Calculations on C15H15IN2O4 (space group Cc) with r2SCAN+rVV10 yield an average net Bader charge per C atom of 0.22 e, an average net Bader charge per H atom of 0.21 e, an average net Bader charge per O atom of -1.23 e, an average net Bader charge per N atom of -0.86 e and an average net Bader charge per I atom of 0.13 e.
With DFT-r2SCAN, we obtain for rhombohedral AlGaAg2Y4 (space group R-3m) an ε2 at 3 eV excluding the intraband (Drude) term of 11 and an ε2 at 5 eV excluding the intraband (Drude) term of 4.2.
Calculations on monoclinic HfZrO4(001) [ferroelectric hafnia (100)]/ferroelectric orthorhombic ZrO2(100) with r2SCAN+rVV10 yield a work of separation of 3.72 J m⁻², a shortest nearest-neighbor distance across the interface of 2.14 Å and a potential step due to the interface dipole of 0.16 eV.
With LAK, we obtain for Mg2SeTe (space group R3m) a relative energy E_rel (reference: P3m1 structure) of 1.50 meV/atom.
Calculations on hexagonal Ag2Ge3 (space group P6_3/mmc) with GAM yield a near-Fermi-level density of states (DOS, window half-width ≈ 0.2 eV) of 0.424 states/eV per atom.
Calculations on triclinic C8H10N14O4 (space group P-1) (ε_biax = +2% in the (001) plane) with HSE06+D3 yield a lattice parameter along the a axis of 5.479 Å, a length of lattice vector b of 6.994 Å, a lattice constant c of 10.31 Å, a density of 1.655 g/cm³, an average nearest-neighbor distance ⟨dNN⟩ of 1.176 Å and a minimum distance from H to its nearest neighbors of 1.015 Å.
With r2SCAN+rVV10 with HSE06 band edges, we obtain for a hydrogen interstitial in monoclinic NbSeCl3 (space group P2/c) (at the defect's most favorable μ limit) a formation energy with the Fermi level at midgap of 1.74 eV.
With DFT-r2SCAN, we obtain for orthorhombic In5CdCo2 (space group Cccm) an average volume per atom of 21.1 Å³ per atom.
With DFT-r2SCAN, we obtain for the (0001) facet of hexagonal Al3Zr2C4 (space group P6_3/mmc) (terminated by Al over C and, on the other side, terminated by AlC over Al) a mean surface excess energy per unit area of 1.71 J m⁻² and a tensile surface stress averaged over both faces and all in-plane directions of 2.6 N/m.
Calculations on holes in Zn3TeS2 (space group Cc) with r2SCAN with spin–orbit coupling yield a thermoelectric power at 900 K and a carrier density of 1e+18 cm⁻³ of 674 μV K⁻¹, a thermoelectric power at 900 K and a carrier density of 1e+19 cm⁻³ of 477 μV K⁻¹, a thermoelectric power at 900 K and a carrier density of 1e+20 cm⁻³ of 286 μV K⁻¹ and a thermoelectric power at 900 K and a carrier density of 1e+21 cm⁻³ of 123 μV K⁻¹.
Calculations on orthorhombic Ca2Ge(001)/monoclinic ScTaO4(010) with r2SCAN+rVV10 yield a work of separation of 1.10 J m⁻², a shortest nearest-neighbor distance across the interface of 2.37 Å and a potential step due to the interface dipole of -0.30 eV.
Calculations on tetragonal In2CuLiTe4 (space group I-4) with r2SCAN+rVV10 (remark: the crystal is unstable) yield an exothermicity of the O2 uptake reaction of 5.06 eV per molecule.